Simulation summary

r²SCAN gives the (100) potassium dimolybdate surface in P-1, no. 2 (O termination above O, from the bulk band edges) a surface electron affinity of 3.46 eV.

r²SCAN+rVV10 shifted to the HSE06 gap gives TlGdZnSe3 in Cmcm a refractive index at long wavelengths of 2.64, an electronic permittivity of 6.99, a refractive index at 589 nm of 2.86, a birefringence at long wavelengths of 0.063, a birefringence at 589 nm of 0.076 and an onset of direct absorption at 1 per μm of 2.80 eV.

r²SCAN+rVV10 predicts that Ba2CaSe3 in P-3m1 has a vibrational free energy (50 K) of 20 meV/atom, a vibrational free energy (100 K) of 14 meV/atom, a vibrational free energy (200 K) of -12 meV/atom, a vibrational free energy (298 K) of -50 meV/atom, a vibrational free energy (600 K) of -210 meV/atom and a vibrational free energy (1000 K) of -483 meV/atom.

r²SCAN+U gives Co2CuLi2O6 in C2/m, no. 12 an energy of formation of -1.34 eV per atom.

PBEsol predicts that Al2CaTe4 in P4/nbm, no. 125 has a calculated smallest direct gap of 1.212 eV.

r²SCAN gives SnPt4Ge in C2/c, no. 15 a width of hyperbolic range of 0.00 eV and a mean interband ε2 from 800 to 2500 nm of 36.

r²SCAN predicts that Fe3Mn in P63/mmc, no. 194 has a plasma frequency of 2.44 eV, a rms Fermi velocity of 1.93 ×10⁵ m/s, a resistivity times mean free path of 19.3 ×10⁻¹⁶ Ω m², a lowest plasma frequency of 2.42 eV, a highest plasma frequency of 2.50 eV and a resistivity times mean free path along best axis of 19.3 ×10⁻¹⁶ Ω m².

r²SCAN gives AlLi3SiO5 in Pna21, no. 33 (temperature: 600 K) a lattice thermal conductivity within one 100 nm grain (a) of 5.0 W/(m K), a lattice thermal conductivity within one 100 nm grain (b) of 4.0 W/(m K) and a lattice thermal conductivity within one 100 nm grain (c) of 6.5 W/(m K).

r²SCAN+rVV10 with HSE06 band edges gives Pnma LaAsTe(100) on top of Cmc21 Bi2GeO5(110) a valence offset (film less substrate) of 2.89 eV.

r²SCAN+rVV10 gives CHCuN7 in P212121, no. 19 a hole mass (along c) of 4.1 m_e, a hole mass (along b) of 4.3 m_e and a hole mass (along a) of 14 m_e.

r²SCAN predicts that PtGeSe in P21/c has an interband ε2 (0.5 eV) of 0.02, an interband ε2 (0.75 eV) of 2.4, an interband ε2 (1 eV) of 7.0, an interband ε2 (1.25 eV) of 6.4, an interband ε2 (1.5 eV) of 6.8 and an interband ε2 (2 eV) of 19.

r²SCAN+D3(BJ) predicts that CdRb2I3Cl in Immm, no. 71 has a lowest optical phonon at the zone centre (negative if imaginary) of 18.83 cm⁻¹, a mean electronic relative permittivity of 3.360 and a long-wavelength refractive index (mean over directions) of 1.833.

r²SCAN gives GaZn2Pd4Ca in R-3m, no. 166 a colour CIELAB (L*) of 80, a colour CIELAB (a*) of 4, a colour CIELAB (b*) of 10 and a colour CIELAB (C*) of 10.

r²SCAN+rVV10 with HSE06 band edges predicts that Pca21 Bi2MoO6(110) on top of Pm-3m CsPbCl3(100) has a valence offset (film less substrate) of -1.58 eV.

r²SCAN + spin-orbit coupling gives valence-band holes in FePS in P21/c, no. 14 (remark: The undoped crystal's own electrons and holes change the coefficient by 10 μV/K or more up to 10¹⁹ per cm³ at 600 K and up to 10²⁰ at 900 K, and the second set's often at heavier doping and lower temperature too. Those values, of which some even have their sign reversed, hang on the gap, and on giving electrons and holes the same relaxation time. r2SCAN usually makes a gap too narrow) a Seebeck coefficient at 300 K (doping 1e+18 per cm³) of 719 μV/K, a Seebeck coefficient at 300 K (doping 1e+19 per cm³) of 522 μV/K, a Seebeck coefficient at 300 K (doping 1e+20 per cm³) of 328 μV/K and a Seebeck coefficient at 300 K (doping 1e+21 per cm³) of 157 μV/K.

PBEsol gives delta′-Ti2N in I41/amd (+0.75% biaxial strain in the (110) plane) a density of states within about 0.2 eV of the Fermi level of 0.412 states/eV per atom, an energy relative to the unstrained cell of 1.191 meV/atom and a mean in-plane stress, positive in tension of 2.211 GPa.